o-TbMnO3, at 600 K by r2SCAN+U -> cubic forces at classical thermal displacements percent of harmonic 21, four phonon percent of heat carrying phonons scattering 11, tunnelling percent of conductivity 19
Zn2MnTeO6 (C2/c), at 600 K by r2SCAN+U -> cubic forces at classical thermal displacements percent of harmonic 22, four phonon percent of heat carrying phonons scattering 10, tunnelling percent of conductivity 12
paramontroseite VO2 (Pnma), at 300 K by r2SCAN+U -> cubic forces at classical thermal displacements percent of harmonic 14, four phonon percent of heat carrying phonons scattering 5, tunnelling percent of conductivity 4
Zr2Pd2GaBi (I-42d), at 300 K by r2SCAN meta-GGA -> cubic forces at classical thermal displacements percent of harmonic 15, four phonon percent of heat carrying phonons scattering 3, tunnelling percent of conductivity 2
ThPo2Br2 (C2/m), at 300 K by r2SCAN+rVV10 -> cubic forces at classical thermal displacements percent of harmonic 22, four phonon percent of heat carrying phonons scattering 8, tunnelling percent of conductivity 7
Nd2HfS5 (Pnma), at 300 K by r2SCAN meta-GGA -> cubic forces at classical thermal displacements percent of harmonic 15, four phonon percent of heat carrying phonons scattering 3, tunnelling percent of conductivity 9
TaSb3S8 (R-3m), at 300 K by r2SCAN+rVV10 -> cubic forces at classical thermal displacements percent of harmonic 18, four phonon percent of heat carrying phonons scattering 10, tunnelling percent of conductivity 8
HfP2S6 (R3), at 600 K by r2SCAN+rVV10 -> cubic forces at classical thermal displacements percent of harmonic 22, four phonon percent of heat carrying phonons scattering 11, tunnelling percent of conductivity 4